Calculated properties

With PBEsol, we obtain for intermetallic LiHfRhPb (F-43m, #216) a B0 of 130 GPa.

With r2SCAN, we obtain for Hf3Sn2S8 (hafnium tin sulfide) (C2/m, #12) a B0 of 29 GPa.

Calculations on SrNiGe2 (Cmcm) with r2SCAN yield a B0 of 77 GPa.

Calculations on Gd4Zr3O12 (gadolinium zirconium oxide) (P1, #1) with r2SCAN yield a B0 of 170 GPa.

With r2SCAN, we obtain for SrCd4Sn2 (Cmmm) a B0 of 48 GPa.

With r2SCAN, we obtain for ordered Ba0.5Ca1.5Ga (Cmmm, #65) a B0 of 24 GPa.

Calculations on SrCuO2 (Cmcm) with r2SCAN+U yield a B0 of 101 GPa.

With r2SCAN, we obtain for MgTe6O13 (R-3, #148) a B0 of 47 GPa.

Calculations on Hf3Ga2Sb (Pbcm) with r2SCAN yield a B0 of 129 GPa.

Calculations on MoRe2As7 (Cmce) with r2SCAN+rVV10 yield a B0 of 175 GPa.

Calculations on monoclinic europium molybdate with r2SCAN yield a B0 of 65 GPa.

Calculations on La12Mn5C15 (P-62m) with r2SCAN yield a B0 of 97 GPa.

With GFN1-xTB (tight binding), we obtain for ScAl4P5 (scandium aluminum phosphide) (I-4, #82) a B0 of 71 GPa.

With PBEsol, we obtain for Ni3CuAl4 (P4/mmm) a B0 of 162 GPa.

Calculations on PdCrO2 (R-3m) with PBE+D3 yield a B0 of 176 GPa.

Calculations on LuSeI (Pmmn, #59) with r2SCAN+rVV10 yield a B0 of 22 GPa.

Calculations on CrFe2GaN (C2/m) with r2SCAN yield a B0 of 140 GPa.

With r2SCAN+rVV10, we obtain for NiAsTe4 (P2/m, #10) a B0 of 38 GPa.

With r2SCAN, we obtain for Ti2Ni-type Hf2Co a B0 of 142 GPa.

Calculations on intermetallic BaPt2Al (Pmmn, #59) with r2SCAN yield a B0 of 68 GPa.

Calculations on Cs2W3O9(TeO3) (P63, #173) with PBE, Reuss's bound, as under hydrostatic pressure yield a B0 of 34 GPa.

With r2SCAN, we obtain for intermetallic NiCu3Zn4 (P4/mmm, #123) a B0 of 141 GPa.

Calculations on NiP2S6 (C2, #5) with r2SCAN+rVV10 yield a B0 of 30 GPa.

With SOGGA11, we obtain for PbHgSe2 (lead mercury selenide) (P3m1, #156) a B0 of 24 GPa.